Calculated properties

We ran r2SCAN on Al4 Ba1 Sr1 [F-43m] and found that its volume of the conventional unit cell is 589.7 Å³ and its number of atoms in the cell is 24.

When B2 CoFe [Pm-3m] is calculated with SevenNet-0 (machine-learned potential), the volume of the conventional unit cell is 23.05 Å³ and the number of formula units Z is 1.

We ran r2SCAN on calcite-type LuBO3 and found that its volume of the conventional unit cell (hexagonal axes) is 340.5 Å³, its number of atoms in the cell is 30 and its volume per atom is 11.35 Å³.

We ran PBEsol on Au7Si2 [P-3m1] and found that its volume of the conventional unit cell is 150.7 Å³ and its number of atoms in the cell is 9.

When La5ScIn2N2 [I4/mmm] is calculated with PBEsol, the volume of the conventional unit cell (Z = 2) is 490.0 Å³.

When Al1 La1 Li1 Zn2 [Imm2] is calculated with PET-OMat-S (machine-learned potential), the volume of the conventional unit cell is 204.6 Å³ and the number of atoms in the cell is 10.

When Na2 O4 Sn1 Zn1 [C2/m] is calculated with PBEsol, the volume of the conventional unit cell (Z = 2) is 183.7 Å³ and the volume per atom is 11.48 Å³.

When defect chalcopyrite ZnGa2Se4 [I-4] is calculated with PBE0, the volume of the conventional unit cell is 341.9 Å³, the number of formula units Z is 2 and the volume per atom is 24.42 Å³.